Q: What does hybrid DFT (HSE06) give for antiperovskite Ca3SnO (Pm-3m)?
A: The electronic part of the relative permittivity (ε_el) is 14.1, the refractive index is 3.76, the double refraction is 0.000, the below-bandgap Fresnel reflectance is 0.336 and the electronic polarizability is 21.7 Å³ per formula unit.

Q: What does DFT (r2SCAN) give for YAg(CO3)2 (C2/c)?
A: The electronic part of the relative permittivity (ε_el) is 3.12, the ionic dielectric constant is 5.28, the refractive index is 1.77, the double refraction is 0.145, the below-bandgap Fresnel reflectance is 0.077 and the electronic polarizability is 12.2 Å³ per formula unit.

Task: estimate the DFT (r2SCAN) result for Zn2SnGeP4 (I-4).
Answer: electronic part of the relative permittivity (ε_el) 10.6, ionic dielectric constant 2.01, refractive index 3.25, double refraction 0.023, below-bandgap Fresnel reflectance 0.280 and electronic polarizability 30.9 Å³ per formula unit

In experiments on BaZrO3 (Pm-3m), the electronic permittivity is 4.
Q: What does hybrid DFT (HSE06) give for BaZrO3 (I4/mcm)?
A: The electronic part of the relative permittivity (ε_el) is 4.24, the refractive index is 2.06, the double refraction is 0.001, the below-bandgap Fresnel reflectance is 0.120 and the electronic polarizability is 9.22 Å³ per formula unit.